Computed values

At the PET-OMAD-S (machine-learned potential) level, SiSe2 in Cc, no. 9 shows a lowest zone-center optical phonon frequency (negative if imaginary) of 34.99 1/cm, an isotropically averaged linear thermal expansion coefficient (TEC) at 300 K of 15.15 ppm/K, a mode-averaged Grüneisen parameter at T = 300 K of 0.646, a Cp (300 K) of 67.53 J/(mol K) and a S at 298.15 K of 102.24 J/(mol K). In the lab, SiSe2 (phase not stated) shows a standard entropy of 94.2 J/(mol K) (298 K).
At the PBEsol with spin–orbit coupling level, Bi-IV in Cmce shows a superconducting gap parameter Δ of 1.6 meV, a relative spread of SC gap values of 11 %, a superconducting London penetration depth of 88 nm, a coherence length ξ of 23 nm, a phonon-enhanced Sommerfeld coefficient of 4.3 mJ/(K² mol of formula units) and a DOS at E_F summed over both spin channels of 0.56 per eV per atom. Experiment gives Bi (R-3m) a Sommerfeld coefficient of 0.008 mJ/(mol K²).
According to r²SCAN+rVV10, Sr5Bi2Te2S6 in P-3m1, no. 164 has an entropy of lattice vibrations at 50 K of 78 J/(mol K), an entropy of lattice vibrations at 100 K of 218 J/(mol K), an entropy of lattice vibrations at 200 K of 429 J/(mol K), an entropy of lattice vibrations at 298 K of 568 J/(mol K), an entropy of lattice vibrations at 600 K of 825 J/(mol K) and an entropy of lattice vibrations at 1000 K of 1014 J/(mol K).
At the r2SCAN level, V2P in Pnma shows an E_above_hull of 0.0 meV per atom, a cohesive energy (E_coh) of 5.11 eV atom⁻¹, a density of states at the Fermi energy of 0.64 per eV per atom, an unrenormalised electronic heat capacity coefficient of 4.56 mJ/(mol K²) and a ρ_calc of 5.86 g/cm3.
At the r2SCAN level, CaRh2GaSn in P4/nmm, no. 129 shows an E_above_hull of 29 meV per atom, a cohesive energy (E_coh) of 4.53 eV atom⁻¹, a density of states at the Fermi energy of 0.47 per eV per atom, an unrenormalised electronic heat capacity coefficient of 5.55 mJ/(mol K²), a ρ_calc of 7.31 g/cm3 and a formation energy E_f calculated with spin–orbit coupling (SOC) of -0.710 eV atom⁻¹.
According to PBEsol+DMFT, Na2NiZnO4 in P2/m, no. 10 (uniaxial [100] strain of +2.4%, laterally clamped) has an electronic heat capacity coefficient of 7.864 mJ/(mol K²).
At the r²SCAN+rVV10 level, amorphous Ge45Te39Se16 (remark: a learned potential made the glass) shows a phonon entropy at 300 K of 5.30 k_B per atom and a ZPE of 22.5 meV per atom.
According to r2SCAN, Ca5Pt2Ge in I4/mcm, no. 140 has an E_above_hull of 10 meV per atom, a cohesive energy (E_coh) of 4.04 eV atom⁻¹, a density of states at the Fermi energy of 0.55 per eV per atom, an unrenormalised electronic heat capacity coefficient of 10.32 mJ/(mol K²), a ρ_calc of 5.27 g/cm3 and a formation energy E_f calculated with spin–orbit coupling (SOC) of -0.806 eV atom⁻¹.
According to PBEsol+DMFT, Sc4TiO4 in I4/m has an electronic heat capacity coefficient of 19.341 mJ/(mol K²).
According to PBEsol+DMFT, OsFeP2 in Pmc2_1, no. 26 has an electronic heat capacity coefficient of 3.972 mJ/(mol K²).
At the r2SCAN level, Ca2Pt2Zn3 in C2/m shows an E_above_hull of 28 meV per atom, a cohesive energy (E_coh) of 3.58 eV atom⁻¹, a density of states at the Fermi energy of 0.45 per eV per atom, an unrenormalised electronic heat capacity coefficient of 7.42 mJ/(mol K²), a ρ_calc of 8.07 g/cm3 and a formation energy E_f calculated with spin–orbit coupling (SOC) of -0.711 eV atom⁻¹.
At the r²SCAN, harmonic, at constant volume level, Sc6MoO12 in R-3, no. 148 shows a harmonic phonon specific heat C_ph at 298 K using the r2SCAN functional of 357 J/(mol K).
At the PET-MAD, harmonic, at constant volume, on a structure that the potential relaxed and DFT didn't level, La2WO5(O2) in P3, no. 143 shows a harmonic vibrational heat capacity at T = 298 K using a machine-learning force field (MLFF) of 194 J/(mol K).
At the r2SCAN level, Ti3Zn2O in P4_132, no. 213 shows an E_above_hull of 0.0 meV per atom, a cohesive energy (E_coh) of 4.46 eV atom⁻¹, a density of states at the Fermi energy of 0.65 per eV per atom, an unrenormalised electronic heat capacity coefficient of 9.24 mJ/(mol K²) and a ρ_calc of 6.11 g/cm3.
According to r2SCAN, GaF3 in Cmcm, no. 63 has a C_V,m at 50 K of 12.0 J/(mol K), a C_V,m at 100 K of 35.6 J/(mol K), a C_V,m at 200 K of 66.4 J/(mol K), a C_V,m at 298 K of 80.8 J/(mol K), a C_V,m at 600 K of 94.0 J/(mol K) and a C_V,m at 1000 K of 97.6 J/(mol K). Experimentally, GaF3 (R-3c) has a heat capacity of 89.01 J/(mol K) (298 K).
According to r2SCAN, ScMgIn6 in P4/mmm has an E_above_hull of 41 meV per atom, a cohesive energy (E_coh) of 2.72 eV atom⁻¹, a density of states at the Fermi energy of 0.53 per eV per atom, an unrenormalised electronic heat capacity coefficient of 10.00 mJ/(mol K²) and a ρ_calc of 6.73 g/cm3.
According to r2SCAN, MgHf4InC2 in P-6m2, no. 187 has an E_above_hull of 26 meV per atom, a cohesive energy (E_coh) of 6.27 eV atom⁻¹, a density of states at the Fermi energy of 0.39 per eV per atom, an unrenormalised electronic heat capacity coefficient of 7.28 mJ/(mol K²), a ρ_calc of 10.16 g/cm3 and a formation energy E_f calculated with spin–orbit coupling (SOC) of -0.679 eV atom⁻¹.
According to r2SCAN, hexagonal ScRuSi has a C_V,m at 50 K of 8.7 J/(mol K), a C_V,m at 100 K of 31.8 J/(mol K), a C_V,m at 200 K of 56.7 J/(mol K), a C_V,m at 298 K of 65.4 J/(mol K), a C_V,m at 600 K of 72.3 J/(mol K) and a C_V,m at 1000 K of 73.8 J/(mol K).
According to r²SCAN+rVV10, CrSnTe3 in P2_1/m, no. 11 has an E_above_hull of 24 meV per atom, a cohesive energy (E_coh) of 3.27 eV atom⁻¹, a density of states at the Fermi energy of 0.37 per eV per atom, an unrenormalised electronic heat capacity coefficient of 4.30 mJ/(mol K²), a ρ_calc of 6.33 g/cm3 and a formation energy E_f calculated with spin–orbit coupling (SOC) of -0.320 eV atom⁻¹.
At the a learned potential, harmonic, on a structure that the potential relaxed and DFT didn't level, HfAl2 in P6_3/mmc, no. 194 shows a MLIP ratio of the top to the bottom of the first phonon gap (1 if gapless) of 1.08, a zero-point energy from a machine-learned potential of 41.9 meV per atom and a vibrational entropy at 298 K from a machine-learning potential of 82.2 J/(mol K).
According to r²SCAN+rVV10, Na2PdCl5 in Cmcm, no. 63 has an E_above_hull of 40 meV per atom, a cohesive energy (E_coh) of 3.03 eV atom⁻¹, a density of states at the Fermi energy of 0.08 per eV per atom, an unrenormalised electronic heat capacity coefficient of 1.44 mJ/(mol K²) and a ρ_calc of 2.74 g/cm3.
According to r²SCAN+U, MgMnIrO6 in P-31c, no. 163 has an E_above_hull of 152 meV per atom, a density of states at the Fermi energy of 0.14 per eV per atom, an unrenormalised electronic heat capacity coefficient of 2.97 mJ/(mol K²), a ρ_calc of 6.91 g/cm3 and a formation energy E_f calculated with spin–orbit coupling (SOC) of -1.555 eV atom⁻¹.
At the PBEsol+DMFT level, PdNiSi in P4/nmm, no. 129 shows an electronic heat capacity coefficient of 1.023 mJ/(mol K²).
At the r2SCAN level, Ti2NbMo3 in Imma shows an E_above_hull of 73 meV per atom, a cohesive energy (E_coh) of 5.50 eV atom⁻¹, a density of states at the Fermi energy of 1.47 per eV per atom, an unrenormalised electronic heat capacity coefficient of 20.82 mJ/(mol K²) and a ρ_calc of 8.22 g/cm3.